CuPbBi (F-43m) / optB88-vdW / softest optical mode frequency at q = 0 (negative if unstable) 60.12 cm⁻¹
Cs2CaNiCl6 (R-3m) / r2SCAN+U+rVV10 / Ca-site V$_{zz}$ -0.59 ×10²¹ V/m² / η$_Q$(Ca) 0.01 / Ca NQCC (absolute value) 0.585 MHz / highest Ca NQR frequency 0.125 MHz
Y$_2$AcIn$_3$Te$_6$ (yttrium actinium indium telluride) (C2/m, No. 12) / r2SCAN+rVV10 / E_above_hull 58 meV/atom / cohesive energy per atom 4.12 eV per atom / D$_{calc}$ 5.96 g/cm^3 / formation energy with SOC -1.149 eV per atom
Ra$_2$SrSe$_3$ (radium strontium selenide) (P$\bar{3}$m1, No. 164), $\mathrm{Sr_{i}}$ center, growth conditions most conducive to defect formation / r2SCAN+rVV10 with HSE06 band edges / formation energy E$_f$ of the defect with charge +2 for a Fermi level at the top of the valence band -2.26 eV / formation energy E$_f$ of the defect with charge +1 for a Fermi level at the top of the valence band 0.44 eV / formation energy E$_f$ of the defect with charge 0 for a Fermi level at the top of the valence band 3.36 eV
TiV5Mn4 (P4/mmm) / r2SCAN+SOC / orbital moment per Ti atom (M ∥ c) -0.005 μ_B
C$_{14}$H$_{10}$Cl$_4$Fe$_2$N$_8$ (P2$_1$/c, No. 14) / r2SCAN+rVV10 / Fe-site V$_{zz}$ 16.1 ×10²¹ V/m² / η$_Q$(Fe) 0.62
Ca$_4$CeN$_4$ (calcium cerium nitride) (C2/m, No. 12) / r2SCAN / E_above_hull 40 meV/atom / cohesive energy per atom 4.66 eV per atom / D$_{calc}$ 3.69 g/cm^3
La$_5$NiAg$_4$ intermetallic (P4/mmm, No. 123) / r2SCAN / ε$_1$ at 633 nm -2.7 / imaginary permittivity ε″ at 633 nm 14
SbO$_2$F (Cc, No. 9), $\mathrm{C_{O}}$ center, position 4a, x/a = 0.24, y/b = 0.38, z/c = 0.26 / HSE06 (remark: further charges may be stable) / trap level E$_t$ − E$_v$ (4+/2+) 2.03 eV / trap depth E$_c$ − E$_t$ (4+/2+) 1.20 eV / trap level E$_t$ − E$_v$ (2+/0) 2.36 eV / trap depth E$_c$ − E$_t$ (2+/0) 0.87 eV / trap level E$_t$ − E$_v$ (0/2-) 2.76 eV / trap depth E$_c$ − E$_t$ (0/2-) 0.48 eV
Al$_3$N$_2$As (P6$_3$mc, No. 186) / r2SCAN+rVV10 / density of states N(E) averaged over approximately E$_F$ ± 0.4 eV 0.088 states/eV per atom
La2NiRuB2N2 (P-4m2) / r2SCAN / bulk elastic modulus 173 GPa
TlCoScCl$_6$ (thallium cobalt scandium chloride) (C2, No. 5) / r2SCAN+U+rVV10 / ⟨V$_{Bader}$⟩(Tl) 32.7 Å³ / ⟨V$_{Bader}$⟩(Co) 10.6 Å³ / ⟨V$_{Bader}$⟩(Sc) 9.6 Å³ / ⟨V$_{Bader}$⟩(Cl) 31.0 Å³